{"formula": "Y₃C₂ (yttrium carbide)", "sg": "P3̄m1", "xc": "r2SCAN", "volume of the unit cell [Å³]": 106.4, "number of atoms in the cell": 5}
{"formula": "Ta2O5", "sg": "C2/m", "xc": "PBEsol", "cell volume V (Z = 2) [Å³]": 251.0}
{"formula": "GeSiO4", "sg": "C2221", "xc": "PBEsol", "unit cell volume [Å³]": 351.3, "number of atoms in the cell": 24}
{"formula": "intermetallic LaMgGa", "sg": "P6̄2m", "xc": "r2SCAN", "cell volume (Z = 3) [Å³]": 230.5}
{"formula": "RhLi7", "sg": "Fm-3m", "xc": "PET-MAD-S 1.6 (machine-learned potential)", "unit-cell volume [Å³]": 488.1, "number of formula units Z": 4, "volume per atom [Å³]": 15.25}
{"formula": "LaRuGa3", "sg": "Pm-3m", "xc": "r²SCAN+rVV10", "conventional cell volume (15 atoms) [Å³]": 281.8}
{"formula": "Ba₂SrSn₃O₉ (barium strontium tin oxide)", "sg": "P4/mmm", "xc": "r2SCAN", "volume of the unit cell (15 atoms) [Å³]": 207.9}
{"formula": "PdPtTe₂ (palladium platinum telluride)", "sg": "C2/m", "xc": "LDA", "volume of the conventional unit cell (Z = 4) [Å³]": 350.5}